First-principles data

* rutile HfO<sub>2</sub>: DFT-PBE conventional cell volume 77.12 Å³, number of formula units Z 2, volume per atom 12.85 Å³
* Co3ZnAl2 (space group P4/mmm): DFT-r2SCAN conventional cell volume 68.46 Å³, number of formula units Z 1
* PoTe3O12 (space group R-3): DFT-r2SCAN conventional cell volume (hexagonal axes, Z = 3) 577.0 Å³, volume per atom 12.02 Å³
* Zn<sub>3</sub>SnSe<sub>5</sub> (space group No. 113): r²SCAN+rVV10 conventional cell volume 884.9 Å³, number of atoms in the cell 36, volume per atom 24.58 Å³
* rock-salt PbSe (space group Fm-3m): rev-vdW-DF2 conventional cell volume 243.0 Å³, number of atoms in the cell 8, volume per atom 30.37 Å³
* In<sub>2</sub>Ga<sub>3</sub>N<sub>5</sub> (space group No. 119): DFT-HSE06 conventional cell volume 258.0 Å³, number of formula units Z 2
* Ti<sub>4</sub>Ge<sub>4</sub>BiSb<sub>3</sub> (space group No. 129): DFT-r2SCAN conventional cell volume (24 atoms) 459.1 Å³, volume per atom 19.13 Å³
* PaPo<sub>2</sub>Te<sub>3</sub> (space group No. 63): vdW-DF-cx conventional cell volume (24 atoms) 766.6 Å³, volume per atom 31.94 Å³
* Ba2Pd4As3Sb (space group P-4m2): N12 conventional cell volume (10 atoms) 210.6 Å³
* TiAl (space group P4/nmm): PET-OMat-S (machine-learned potential) conventional cell volume (4 atoms) 66.49 Å³, volume per atom 16.62 Å³
* Mo<sub>2</sub>Ru<sub>5</sub>Cu (space group No. 38): DFT-PBEsol conventional cell volume (16 atoms) 216.9 Å³, volume per atom 13.56 Å³
* K2LiRhF6 (space group Fm-3m): SevenNet-0 (machine-learned potential) conventional cell volume 553.6 Å³, number of formula units Z 4
* NiAs-type PtSn (space group P63/mmc): rSCAN conventional cell volume (4 atoms) 81.26 Å³, volume per atom 20.32 Å³
* NaYC<sub>2</sub>O<sub>6</sub> (space group No. 5): DFT-PBE conventional cell volume 249.7 Å³, number of formula units Z 2
* CaCr(PO<sub>4</sub>)<sub>2</sub> (space group No. 147): r²SCAN+U conventional cell volume (Z = 1) 135.8 Å³
* YTaGa (space group No. 129): r²SCAN+rVV10 conventional cell volume 129.3 Å³, number of atoms in the cell 6
* BaSiN2 (space group Cmce): DFT-r2SCAN conventional cell volume (Z = 8) 487.7 Å³
* NbMoN<sub>2</sub> (space group No. 164): DFT-PBEsol conventional cell volume 40.55 Å³, number of formula units Z 1
* BaBiAtO6 (space group P312): DFT-r2SCAN conventional cell volume 161.7 Å³, number of formula units Z 1, volume per atom 17.97 Å³
* Mg<sub>2</sub>CdSe<sub>3</sub> (space group No. 9): DFT-HSE06 conventional cell volume (24 atoms) 652.7 Å³
* CdHgSeTe (space group No. 25): PBEsol+SOC conventional cell volume 125.5 Å³, number of atoms in the cell 4
* Sr<sub>2</sub>LaNbO<sub>6</sub> (space group No. 123): MACE-MPA-0 (machine-learned potential) conventional cell volume 165.3 Å³, number of atoms in the cell 10
* A15 Ti<sub>3</sub>Ir: r²SCAN+rVV10 conventional cell volume (8 atoms) 124.2 Å³, volume per atom 15.52 Å³
* InSn2Sb (space group I-42d): r²SCAN+rVV10 conventional cell volume 563.5 Å³, number of formula units Z 4, volume per atom 35.22 Å³